[r2SCAN meta-GGA] Ca3SnSe4 (P4/mmm, #123): electronic dielectric constant = 10.90
[HSE06 hybrid DFT] Ba(N3)2 (C2/m, #12): electronic dielectric constant = 2.61, lowest optical phonon frequency at Γ = 99 cm^-1, top of the phonon spectrum at Γ with the LO–TO correction applied = 2316 cm^-1
[r2SCAN meta-GGA] NiRuP4 (P21, #4): electronic dielectric constant = 28.72, wavenumber of the softest optical phonon = 140 cm^-1, top of the phonon spectrum at Γ with the LO–TO correction applied = 495 cm^-1, refractive index for light polarised along the slowest principal axis = 5.57, mean Born effective charge Z* of nickel = -3.15 e
[r2SCAN meta-GGA] KVTeO6 (Pnma, #62): electronic dielectric constant = 4.30
[HSE06 hybrid DFT] FrLaO2 (I-42d, #122): electronic dielectric constant = 3.17, wavenumber of the softest optical phonon = 46 cm^-1, highest phonon frequency = 616 cm^-1
[r2SCAN meta-GGA] NaBaTeF (P4/nmm, #129): electronic dielectric constant = 4.14, wavenumber of the softest optical phonon = 61 cm^-1, top of the phonon spectrum at Γ with the LO–TO correction applied = 301 cm^-1, vibrational frequency of sodium moving in phase with its own copies = 172 cm^-1
[r2SCAN meta-GGA] Sr4Sb2O (I4mm, #107): electronic dielectric constant = 7.15, lowest optical phonon frequency at Γ = 46 cm^-1, top of the phonon spectrum at Γ with the LO–TO correction applied = 337 cm^-1, mean polar phonon frequency = 57 cm^-1
[r2SCAN meta-GGA] Ra2MgF6 (P-3m1): electronic dielectric constant = 2.49, lowest optical phonon frequency at Γ = 81 cm^-1, top of the phonon spectrum at Γ with the LO–TO correction applied = 507 cm^-1
[r2SCAN meta-GGA] KSeCN (Pbcm, #57): electronic dielectric constant = 3.03
[r2SCAN meta-GGA] Rb2TlLuF6 (Fm-3m, #225): electronic dielectric constant = 2.29, lowest optical phonon frequency at Γ = -96 cm^-1, top of the phonon spectrum at Γ with the LO–TO correction applied = 516 cm^-1
[r2SCAN meta-GGA] KHgSnF6 (P-1, #2): electronic dielectric constant = 2.47, lowest optical phonon frequency at Γ = 24 cm^-1, top of the phonon spectrum at Γ with the LO–TO correction applied = 599 cm^-1
[r2SCAN meta-GGA] Pb2ThO4 (I4/mmm, #139): electronic dielectric constant = 5.51
[r2SCAN meta-GGA] BaO4H2 (Pccn, #56): electronic dielectric constant = 2.86, lowest optical phonon frequency at Γ = 30 cm^-1, top of the phonon spectrum at Γ with the LO–TO correction applied = 2659 cm^-1
[r2SCAN meta-GGA] CuAuS (Cmme, #67): electronic dielectric constant = 6.94, lowest optical phonon frequency at Γ = -33 cm^-1, top of the phonon spectrum at Γ with the LO–TO correction applied = 452 cm^-1
[r2SCAN meta-GGA] Ca3B2C4N4 (C2/m, #12): electronic dielectric constant = 5.54
[r2SCAN meta-GGA] YTeI (Pmmn): electronic dielectric constant = 5.86